Computed values

* Sc2SnN3 (space group Immm, no. 71): HSE06 mean atomic volume 12.2 Å^3/atom
* PtRh (space group P4/mmm, no. 123): PBEsol mean atomic volume 14.3 Å^3/atom